Calculations on Cu2BiKF8 (I422) with r²SCAN yield a m_e* in the ab plane of 9.6 mₑ. With r²SCAN+U, we obtain for URb3I2Br6 (C2/m) an electron mass 5° off the [10−1] direction of 14 mₑ. With r²SCAN, we obtain for AuLaSrO3 (Cmcm) a m_e* along a of 0.39 mₑ and an effective mass of electrons along the crystallographic c axis of 1.9 mₑ. With r²SCAN, we obtain for Ce2PoO6 (P-3m1) a m_e* in the ab plane of 9.9 mₑ. With r²SCAN+rVV10, we obtain for PdBrCl (P21/c) an electron mass 7° off the [101] direction of 0.83 mₑ, an electron effective mass along b of 0.99 mₑ and an electron mass 11° off the [10−1] direction of 3.9 mₑ. With r²SCAN+rVV10, we obtain for NpY2Tl3Te6 (C2/m) a m_e* along a of 0.38 mₑ, an electron effective mass along b of 0.40 mₑ and a conduction-band effective mass normal to the (001) plane of 41 mₑ. With r²SCAN+rVV10, we obtain for AgLaTeS (R-3m) a m_e* in the ab plane of 0.80 mₑ and an effective mass of electrons along the crystallographic c axis of 1.6 mₑ. Calculations on C4H2CuN2O2 (C2/c) with r²SCAN+rVV10 yield an effective mass of electrons along the crystallographic c axis of 9.3 mₑ and an electron effective mass along b of 23 mₑ. Calculations on ordered Sr0.5Ca0.5Te2 (P4/nbm) with r²SCAN+rVV10 yield a m_e* in the ab plane of 0.32 mₑ and an effective mass of electrons along the crystallographic c axis of 2.7 mₑ. Calculations on Rb2CaH2Cl2 (I4/mmm) with r²SCAN+rVV10 yield a m_e* in the ab plane of 0.70 mₑ. With r²SCAN+rVV10, we obtain for Ca4PI5 (C2/m) a m_e* along a of 0.55 mₑ, an electron effective mass along b of 0.58 mₑ and a conduction-band effective mass normal to the (001) plane of 0.80 mₑ. Calculations on Li2RbAs (Pmmn) with r²SCAN+rVV10 yield an electron effective mass along b of 0.22 mₑ, an effective mass of electrons along the crystallographic c axis of 0.25 mₑ and a m_e* along a of 0.37 mₑ. With r²SCAN+rVV10, we obtain for CdKAs (P4/nmm) a m_e* in the ab plane of 0.10 mₑ and an effective mass of electrons along the crystallographic c axis of 0.16 mₑ. Calculations on SnAg2Cl4 (I41/amd) with r²SCAN+rVV10 yield a m_e* in the ab plane of 0.70 mₑ and an effective mass of electrons along the crystallographic c axis of 1.4 mₑ. With r²SCAN+U, we obtain for VMgY2O6 (C2/m) an effective mass of conduction electrons along a direction inclined 4° to the reciprocal lattice vector a* of 4.1 mₑ, an electron effective mass along b of 6.4 mₑ and an effective mass m_n* for electrons 4° away from the c axis of 6.6 mₑ. Calculations on Pu2BaK3O9 (Cm) with r²SCAN yield an electron effective mass along b of 4.0 mₑ and a m_e* along a of 5.2 mₑ. Calculations on MgCrF5 (P212121) with r²SCAN+U yield an effective mass of electrons along the crystallographic c axis of 6.9 mₑ, a m_e* along a of 7.9 mₑ and an electron effective mass along b of 29 mₑ. With r²SCAN+rVV10, we obtain for Na2CaP2S6·8H2O (C2/c) an electron effective mass along b of 0.95 mₑ, an effective mass of electrons along the crystallographic c axis of 0.96 mₑ and an effective mass of electrons normal to the (100) plane of 1.8 mₑ. With r²SCAN+U+rVV10, we obtain for Fe2AgRbCl8 (C2/m) an effective mass of electrons normal to the (100) plane of 24 mₑ and an electron effective mass along b of 40 mₑ. With r²SCAN+rVV10, we obtain for Pb2Rb2S3 (C2/c) an effective mass m_n* for electrons 10° away from the c axis of 0.31 mₑ, an effective mass of conduction electrons along a direction inclined 10° to the reciprocal lattice vector a* of 0.85 mₑ and an electron effective mass along b of 1.5 mₑ. Calculations on Cd3(C4O4)2(OH)2 (C2/m) with r²SCAN+rVV10 yield an electron effective mass along b of 0.55 mₑ, an electron mass 6° off the [10−1] direction of 0.58 mₑ and an electron mass 5° off the [101] direction of 0.67 mₑ. Calculations on PbTiB2O6 (R-3) with r²SCAN yield a m_e* in the ab plane of 2.9 mₑ and an effective mass of electrons along the crystallographic c axis of 12 mₑ. Calculations on C7H9ClN4O (P-1) with r²SCAN+rVV10 yield a m_e* at 2° from a of 3.6 mₑ, an electron mass 20° off the [01−1] direction of 24 mₑ and an electron mass 7° off the [111] direction of 40 mₑ. With r²SCAN+rVV10, we obtain for InBiPbCl6 (P-31c) a m_e* in the ab plane of 0.59 mₑ and an effective mass of electrons along the crystallographic c axis of 0.93 mₑ. Calculations on ordered MgTe0.8S0.2 (I-4m2) with r²SCAN+rVV10 yield a m_e* in the ab plane of 0.30 mₑ and an effective mass of electrons along the crystallographic c axis of 0.34 mₑ. With r²SCAN, we obtain for NaSb3O4Cl2 (Amm2) an electron effective mass along b of 0.43 mₑ, a m_e* along a of 0.50 mₑ and an effective mass of electrons along the crystallographic c axis of 1.9 mₑ. With r²SCAN, we obtain for PbWO6Se (P-1) an effective mass of electrons at an angle of 12° to the crystallographic b axis of 0.83 mₑ and a m_e* at 12° from a of 1.1 mₑ. Calculations on PmOI (P4/nmm) with r²SCAN+rVV10 yield a m_e* in the ab plane of 1.4 mₑ and an effective mass of electrons along the crystallographic c axis of 1.1 mₑ. With r²SCAN+rVV10, we obtain for C13H13NO4 (P-1) a m_e* at 3° from a of 4.0 mₑ and an electron mass 12° off the [01−1] direction of 21 mₑ. Calculations on CaSnS2 (P21/m) with r²SCAN+rVV10 yield an effective mass m_n* for electrons 4° away from the c axis of 0.66 mₑ and an effective electron mass m*_e (⊥ to that direction) of 0.17 mₑ. Calculations on CsSc(SO4)2 (P-3m1) with r²SCAN yield a m_e* in the ab plane of 1.1 mₑ and an effective mass of electrons along the crystallographic c axis of 20 mₑ. With r²SCAN+rVV10, we obtain for LiGeN (P63mc) a m_e* in the ab plane of 0.46 mₑ and an effective mass of electrons along the crystallographic c axis of 0.73 mₑ.